Calculated properties

Bi1 Ge5 La8 [I-4] by DFT (r2SCAN) -> states at the Fermi level 0.62 per eV per atom
La₂MgPt₄Sb₃ (lanthanum magnesium platinum antimonide) [P-4m2] by DFT (r2SCAN) -> states at the Fermi level 0.46 per eV per atom
La-Ag-Au compound La₃Ag₄Au₄ [Immm] by DFT (r2SCAN) -> states at the Fermi level 0.52 per eV per atom
Ti2Al3 [P4/m] by DFT (r2SCAN) -> states at the Fermi level 0.59 per eV per atom
Zr-Ni-Zn compound Zr₃Ni₂Zn₉ [Immm] by DFT (r2SCAN) -> states at the Fermi level 0.54 per eV per atom
RaNbO₃ (radium niobium oxide) [Pm-3m] by DFT (r2SCAN) -> states at the Fermi level 0.26 per eV per atom
Zr2Ni9Sn [P4/mmm] by DFT (r2SCAN) -> states at the Fermi level 0.16 per eV per atom
YFeAl3 [Pnma] by DFT (r2SCAN) -> states at the Fermi level 0.37 per eV per atom
ScHf₅N₅ (scandium hafnium nitride) [C2/m] by DFT (r2SCAN) -> states at the Fermi level 0.34 per eV per atom
Sc-Rh-Ir-Al compound ScRhIrAl [F-43m] by DFT (r2SCAN) -> states at the Fermi level 0.090 per eV per atom
ZrNiSi [P21/m] by DFT (r2SCAN) -> states at the Fermi level 0.32 per eV per atom
PrPd₃S₄ (praseodymium palladium sulfide) [Pm-3n] by DFT (r2SCAN) -> states at the Fermi level 0.44 per eV per atom